| formula | space group | system | theory | remark | result |
|---|---|---|---|---|---|
| Ga2S3 | Cm, #8 | - | r2SCAN and r2SCAN+rVV10 | - | index of refraction (polarization at polar angle 82° from z, azimuth 180° from x) 2.143; index of refraction (polarization at polar angle 8° from z, azimuth 0° from x) 2.244; n (E ∥ b) 2.269 |
| Tl2SiS3 | P-1 | - | r2SCAN+rVV10 | - | rms displacement u_rms of S along [100] at T = 298 K 0.168 angstrom; b-axis RMS displacement of S at 298 K 0.159 angstrom; u_rms of S along c at 298 K 0.143 angstrom |
| phosphorus-tellurium-selenium glass (13 at.% P, 78 at.% Te and 9 at.% Se) | - | - | r2SCAN with HSE06's shift | a learned potential made the glass | index of refraction at 1550 nm 4.761 |
| SrZnPF | P4/nmm, #129 | hole transport | HSE06+SOC | - | max. power factor/τ (T = 300 K) 29 ×10¹⁰ W/(m K² s); max. power factor/τ (T = 600 K) 55 ×10¹⁰ W/(m K² s); max. power factor/τ (T = 900 K) 77 ×10¹⁰ W/(m K² s) |
| AgFe3(SO4)2(OH)6 | R-3m, #166 | at T = 300 K | r2SCAN+U | - | CV per unit volume 2.52 MJ/(m³ K) |
| NaCuZn2Cl6 | C2/c | - | r2SCAN+rVV10 | - | hull distance 38 meV per atom; atomization energy per atom 3.03 eV/atom; volumetric mass density 3.07 g/cm3 |
| Mg3Cu2Tl | P4/mmm, #123 | - | TM | doubtful: the cell isn't fully relaxed | average volume per atom 17.7 A^3/atom |
| Ti7O6N3 | P-31m | - | r²SCAN | - | E_form -2.69 eV/atom |
| CsK2VF6 | P21/c, #14 | - | r2SCAN+U | - | hull distance 46 meV per atom; volumetric mass density 3.39 g/cm3 |
| TlInBi2S4 | R-3m, #166 | periodic 1/1 multilayer | r2SCANh | - | calculated E_gap 0.64 eV |
| BaYF5(110) surface | C2/c, #15 | outermost layer F, subsurface Ba, from the bulk band edges | r²SCAN | - | conduction band minimum below the vacuum level -0.32 eV |
| NaLi3Ru2O6 | C2/m, #12 | - | r²SCAN | - | Drude plasma energy ħΩ_p 0.84 eV; rms band velocity at the Fermi level 1.91 ×10⁵ m/s; bulk resistivity × electron mean free path 140 ×10⁻¹⁶ Ω m²; smallest principal plasma frequency 0.02 eV; maximum plasma frequency 1.06 eV; ρλ product along the best axis 80.6 ×10⁻¹⁶ Ω m² |
| KNbH2Cl8 | P-1 | - | r2SCAN+rVV10 shifted to the HSE06 gap | - | static refractive index n(0) 1.91; high-frequency dielectric constant ε∞ 3.63; index of refraction at 589 nm 2.00; Δn (long-wavelength limit) 0.096; 589 nm birefringence 0.113; Abbe's number 11 |
| rock-salt BaO | Fm-3m | N on O's site, in the growth that favours it most | r2SCAN with HSE06 band edges | - | formation energy E_f of the defect with charge 0 for a Fermi level at the top of the valence band 1.24 eV; formation energy E_f of the defect with charge -1 for a Fermi level at the top of the valence band 3.44 eV |
| KMgBi | P4/nmm | - | r2SCAN+rVV10 | without LO-TO splitting | highest phonon wavenumber at q = 0 (without LO–TO splitting) 255 cm-1 |
| Mn(H2PO2)2 | R-3, #148 | - | r²SCAN | - | volumetric mass density 1.86 g/cm3 |